When Sc5SnS4 in I4/m is calculated with r2SCAN, the ⟨V_Bader⟩(Sc) is 11.2 Å³, the ⟨V_Bader⟩(Sn) is 33.1 Å³ and the ⟨V_Bader⟩(S) is 25.9 Å³. We ran HSE06 on the (111) surface of ZnSeO4·H2O in C2/c (ending in O over O, from the bulk band edges) and found that its surface electron affinity (EA) is 4.21 eV.